Calculated properties

crystal, space group, method, cell volume (Z = 2) [Å³]
ZrLa2BaO6, P21/c, GGA-PBEsol, 335.6